RuTa$_3$ in Fm-3m
functional: PET-OMAD-S (machine-learned potential)
shear modulus (VRH average): 90.86 GPa
Young's modulus (Voigt–Reuss–Hill average): 239.8 GPa
c$_{11}$: 356.5 GPa
c$_{12}$: 154.2 GPa
c$_{44}$: 84.58 GPa
VRH Poisson's ratio: 0.320

CrO$_2$(110)/Zn$_2$SnO$_4$(001) [spinel (100)] Schottky contact
functional: r²SCAN+rVV10 with HSE06 band edges
remark: this method failed a lab check: a barrier's change between two metals on one substrate
E$_c$ − E$_F$ at the interface: 1.73 eV
E$_F$ − E$_v$ at the interface: 1.08 eV

FePbBrCl$_4$ in P-1
functional: r²SCAN+U+rVV10
ΔE$_{hull}$: 73 meV per atom
D$_{calc}$: 3.86 g/cc
formation enthalpy with spin-orbit coupling: -1.020 eV/atom

C$_7$H$_4$N$_4$S in P2$_1$/c
functional: r²SCAN+rVV10
ΔE$_{hull}$: 322 meV per atom
cohesive energy E$_c$: 5.17 eV/atom
D$_{calc}$: 1.62 g/cc

Ga3AlP4 in P-43m, interstitial Ga
functional: r²SCAN with HSE06 band edges
remark: further charges may be stable
number of unpaired spins in charge state +3: 0.00
number of unpaired spins in charge state +2: 1
number of unpaired spins in charge state +1: 0.00

Pt$_2$BaAs$_2$(100) surface in I4/mmm, 4.5 Å slab
functional: HSEsol
E$_{vac}$ − E$_F$: 3.70 eV

AuCoNa$_2$O$_4$ in Amm2
functional: r²SCAN+U
mean atomic volume: 13.9 A^3/atom

scandium antimonide in P6$_3$/mmc
functional: LDA
density of states N(E) averaged over approximately E$_F$ ± 0.2 eV: 0.130 states/eV per atom

SrZn4O5 in P3m1
functional: r2SCAN
remark: or more
maximum eigenvalue of the hole effective-mass tensor: 50 m0

HfSc$_5$N$_4$ in C2/m
functional: r2SCAN
B$_0$: 152 GPa

Al$_2$FeZr$_6$ in P-62m
functional: HSE06
density of states N(E) averaged over approximately E$_F$ ± 0.4 eV: 0.779 states/eV per atom

monoclinic ZrO2 in P21/c, N on O's site
functional: PBE0
metastable (3+/4+) CTL above the VBM: 2.02 eV
metastable (2+/3+) CTL above the VBM: 1.70 eV
metastable (+/2+) CTL above the VBM: 2.33 eV
metastable (0/+) CTL above the VBM: 2.35 eV
metastable (-/0) CTL above the VBM: 1.91 eV

anti-rutile dititanium nitride(110) surface, 13.9 Å slab
functional: HSE06
computed energy band gap: 0.00 eV

PbTiO3 in R-3
functional: r2SCAN
principal EFG component V$_{zz}$ at the O site: 4.41 ×10²¹ V/m²
η$_Q$(O): 0.13
size of the O NMR quadrupolar coupling C$_Q$: 2.73 MHz
highest ν$_{NQR}$(O): 0.816 MHz

silver(II,III) oxide(010) surface in P2$_1$/c, 4.6 Å slab
functional: PBEsol
surface energy: 1.05 J/m²

NaLiCO3 in P1
functional: r2SCAN
ΔE$_{hull}$: 0.0 meV per atom
cohesive energy E$_c$: 5.09 eV/atom
D$_{calc}$: 2.33 g/cc